{"compound": "CaFeO2", "space_group": "P-421m", "system": "start: r²SCAN", "method": "G₀W₀@r²SCAN", "r2SCAN+G0W0 band gap [eV]": 1.92, "G0W0/r2SCAN lowest spin-allowed direct bandgap [eV]": 1.98, "energy separation between spin-up and spin-down conduction band edges from one-shot GW on r2SCAN [eV]": 0.00, "valence band edge spin splitting (G0W0 on r2SCAN) [eV]": 0.00}